We ran r2SCAN+rVV10 on Cd2Sn2Sb3As (space group C2) and found that its DOS at the Fermi level (SOC included) is 0.002 per eV per atom.

We ran DFT-r2SCAN on Sc2TaC2 (scandium tantalum carbide) (space group C2/c) and found that its DOS at the Fermi level (SOC included) is 0.32 per eV per atom and its cohesive energy including spin-orbit coupling is 6.88 eV atom⁻¹.

We ran DFT-r2SCAN on intermetallic HfNi9Zn2 (space group P4/mmm) and found that its DOS at the Fermi level (SOC included) is 0.60 per eV per atom and its cohesive energy including spin-orbit coupling is 4.40 eV atom⁻¹.

We ran DFT-r2SCAN on intermetallic LaPtAuGa2 (space group P4/nmm) and found that its DOS at the Fermi level (SOC included) is 0.55 per eV per atom.